First-principles data

| formula | symmetry | system | theory | Sommerfeld coefficient γ [mJ/(mol K²)] |
|---|---|---|---|---|
| Ni5Si | Cmmm | (010) face, film 15.3 angstroms in thickness | PBEsol+DMFT | 39.342 |
| Y2CoNi4Si3 | P-4m2 | - | PBEsol+DMFT | 50.00 |